clinopyroxene CaZnGe2O6 [C2/c], (110) surface, ending in O over ZnO
functional: r2SCAN
offset of occupied surface levels above the VB edge: 0.18 eV
half the trace of the surface stress tensor (tensile positive): 1.3 N/m

kyanite (Al2SiO5) [P-1], (001) surface, ending in 2 O over Al and O
functional: r2SCAN
offset of occupied surface levels above the VB edge: 0.66 eV
bulk CBM minus lowest unoccupied surface-state energy: 0.70 eV
half the trace of the surface stress tensor (tensile positive): 2.4 N/m

ordered Mg0.25Zn0.75O [Pmn2_1, orthorhombic], (010) slab, Zn2O2-terminated, with MgZnO2 beneath
functional: r2SCAN
offset of occupied surface levels above the VB edge: 0.30 eV
half the trace of the surface stress tensor (tensile positive): -1.5 N/m

2H-YCuO2 [P6_3/mmc, hexagonal], (21-30) slab, CuO2-terminated, with 2 Y beneath
functional: r2SCAN
offset of occupied surface levels above the VB edge: 0.34 eV
bulk CBM minus lowest unoccupied surface-state energy: 0.34 eV
half the trace of the surface stress tensor (tensile positive): -0.1 N/m

CsC2O2 [C2/m, monoclinic], (100) slab, Cs-terminated, with 2 O beneath
functional: r2SCAN
offset of occupied surface levels above the VB edge: 0.13 eV
half the trace of the surface stress tensor (tensile positive): 0.3 N/m

ordered Sr0.5Ca0.5SnO3 [Pmn2_1, orthorhombic], (010) slab, terminated by 2 O, with SrO beneath
functional: r2SCAN
offset of occupied surface levels above the VB edge: 0.49 eV
bulk CBM minus lowest unoccupied surface-state energy: 0.31 eV
half the trace of the surface stress tensor (tensile positive): 1.1 N/m

Sr2Ca(BO3)2 [C2/m], (001) surface, ending in Sr over 2 O
functional: r2SCAN
offset of occupied surface levels above the VB edge: 0.21 eV
half the trace of the surface stress tensor (tensile positive): 0.0 N/m

Al(OH)2I·2H2O [C2/c, monoclinic], (100) slab, terminated by half a layer of H, with H beneath
functional: r2SCAN+rVV10
offset of occupied surface levels above the VB edge: 0.26 eV
bulk CBM minus lowest unoccupied surface-state energy: 0.14 eV
half the trace of the surface stress tensor (tensile positive): 0.1 N/m

BaAgTeF [P4/nmm, tetragonal], (102) slab, AgF-terminated, with Te beneath
functional: r2SCAN+rVV10
offset of occupied surface levels above the VB edge: 0.32 eV
half the trace of the surface stress tensor (tensile positive): 0.4 N/m

ordered Ba0.8Sr0.2F2 [I4/m, tetragonal], (312) slab, Ba4SrF10-terminated, with Ba4SrF10 beneath
functional: r2SCAN
offset of occupied surface levels above the VB edge: 0.47 eV
half the trace of the surface stress tensor (tensile positive): 0.3 N/m

α-ZnP2O6 [C2/c, monoclinic], (100) slab, terminated by half a layer of Zn, with O beneath
functional: r2SCAN
offset of occupied surface levels above the VB edge: 0.27 eV
bulk CBM minus lowest unoccupied surface-state energy: 0.90 eV
half the trace of the surface stress tensor (tensile positive): -0.6 N/m

La2MoO5 [I4/m, tetragonal], (101) slab, O-terminated, with La beneath
functional: r2SCAN+U
offset of occupied surface levels above the VB edge: 0.32 eV
half the trace of the surface stress tensor (tensile positive): 0.8 N/m

CsSeCN [Pnma, orthorhombic], (100) slab, Se-terminated, with C (out of CsC), N, Cs (out of CsC) and Se beneath
functional: r2SCAN+rVV10
offset of occupied surface levels above the VB edge: 0.84 eV
half the trace of the surface stress tensor (tensile positive): 0.1 N/m

ScIn(AsO4)2 [I-4m2, tetragonal], (100) slab, terminated by 2 O, with ScInAs2O4 beneath
functional: r2SCAN
offset of occupied surface levels above the VB edge: 0.36 eV
half the trace of the surface stress tensor (tensile positive): 2.1 N/m

CaS3O10 [P21/c], (001) surface, ending in O (out of 3 O) over O, S, O, 2 O (out of 3 O), SO, O, O, CaO2, 2 S, CaO2, O, O, SO, 3 O, O, S, O, O, S, O, 3 O, SO and 2 O
functional: r2SCAN
offset of occupied surface levels above the VB edge: 0.32 eV
half the trace of the surface stress tensor (tensile positive): 0.4 N/m

Rb2KBiF6 [Fm-3m, cubic], (110) slab, terminated by 2 F, with Rb2KBiF2 beneath
functional: r2SCAN
offset of occupied surface levels above the VB edge: 0.35 eV
bulk CBM minus lowest unoccupied surface-state energy: 0.28 eV
half the trace of the surface stress tensor (tensile positive): -0.1 N/m